HSEsol run on Mg7HgCd24Te32 (space group Fmm2, no. 42) finished: magnetic moment per formula unit = 0.00 μB
LDA run on Mo3VTe8 (space group P-6m2) (remark: another spin order may be lower) finished: total magnetic moment per formula unit = 0.78 μB
r²SCAN+D4 run on PmI3 (space group P63/mmc) (remark: 4f moments left out) finished: magnetic moment per formula unit = 0.00 μB
BLYP run on Zr2Ti2CrN5 (space group I4/mmm, no. 139) (remark: another spin order may be lower) finished: net magnetic moment = 2.65 μB per formula unit
PBEsol run on Ba2MnNiO6 (space group P4/mmm, no. 123) (remark: another spin order may be lower) finished: total spin moment = 4.16 μB/formula unit
r²SCAN+rVV10 run on NaPa2TaO8 (space group C2) finished: total spin moment per formula unit = 0.00 μB
r2SCAN run on YRuBe2B2 (space group Pbam, no. 55) (remark: the magnetic order is undecided) finished: total spin moment = 0.00 μB/formula unit
PBE run on rhodochrosite (manganous carbonate) finished: magnetic moment per formula unit = 0.00 μB
r²SCAN+U run on beta-NiUO4 finished: total spin moment = 0.00 μB/formula unit
HSE06+D3 run on GaPSe3 (space group R-3) finished: net moment per formula unit = 0.00 μB
r²SCAN+rVV10 run on SrCd2As2 (space group Pnma, no. 62) finished: magnetic moment per formula unit = 0.00 μB
r2SCAN run on LaMnFeGe2 (space group I-4m2, no. 119) finished: total spin moment per formula unit = 0.00 μB
r²SCAN-L run on Mn2ZnAl (space group P4/mmm, no. 123) (remark: other calculations of this phase find no net moment) finished: total magnetic moment = 5.63 μB per formula unit
r2SCAN run on vaterite lutetium orthoborate (space group C2/c, no. 15) finished: total magnetic moment = 0.00 μB per formula unit
r2SCAN run on GdCu3Al2 (space group Cmmm, no. 65) finished: net moment per formula unit = 0.00 μB
r2SCAN run on CaY2Be3Si3 (space group P-62m, no. 189) finished: total magnetic moment = 0.00 μB/formula unit